DFT results

## InGa3Nb12O36 (Cm)
r²SCANh results
unit-cell volume: 1264 Å³
number of formula units Z: 2

## BaPd2InSn intermetallic (P4/nmm, no. 129)
r2SCAN results
conventional cell volume: 246.3 Å³
number of formula units Z: 2
volume per atom: 24.63 Å³

## Ag2Pd3Zn intermetallic (P4/mmm, no. 123)
LDA results
unit cell volume: 86.62 Å³
number of formula units Z: 1

## Zn5S4Se (R3m)
PBE results
unit cell volume (hexagonal axes): 624.5 Å³
number of atoms in the cell: 30

## Ti5Cr (Cmmm)
vdW-DF3-opt1 results
volume of the unit cell: 187.7 Å³
number of formula units Z: 2

## BaSr4Ti8Sn3O24 (Pmm2, no. 25)
r2SCAN results
cell volume V (Z = 1): 530.0 Å³

## KLi2Bi intermetallic (Pmmn, no. 59)
optB88-vdW results
volume of the conventional unit cell (Z = 2): 237.1 Å³

## LiFe2Ni6Ge4 (lithium iron nickel germanide) (P6/mmm, no. 191)
r2SCAN results
unit-cell volume (Z = 1): 164.3 Å³